First-principles data

Q: What does r2SCAN+rVV10 give for C6H6CaCl2N2O (Pc)?
A: The elastic constant (C11) is 26.3 GPa, the elastic constant (C12) is 10.2 GPa, the elastic constant (C13) is 6.8 GPa, the elastic constant (C22) is 34.7 GPa, the elastic constant (C23) is 15.2 GPa and the elastic constant (C33) is 22.2 GPa.

Task: estimate the r2SCAN result for the LaAuZn3(0 0 1) surface (Cmcm) (top layer LaAuZn, then 2 Zn).
Answer: work function 3.10 eV

Q: What does r2SCAN+rVV10 give for RbBaMnS4 (P21/m)?
A: The electron effective mass is 1.00 m_e.

Q: What does BEEF-vdW give for Sr2Mn4PbSi3 (Amm2) (remark: doubtful: it includes the strain energy of another functional's geometry)?
A: The formation energy is -0.16 eV/atom.